DFT results

Calculations on Ag₂SbS₃ (space group Imm2) with MACE-MPA-0 (machine-learned potential) yield a lowest optical phonon at the zone centre (negative if imaginary) of 35.68 cm⁻¹.

Calculations on C₁₀H₆O₄ (space group Fdd2) with r²SCAN+rVV10 yield an electrons per atom (filled shells, C 2p) of 2.6, a band centre from the valence band top (filled shells, C 2p) of -5.02 eV, an electrons per atom (filled shells, H 1s) of 0.7, a band centre from the valence band top (filled shells, H 1s) of -6.48 eV, an electrons per atom (filled shells, O 2p) of 4.3 and a band centre from the valence band top (filled shells, O 2p) of -4.42 eV.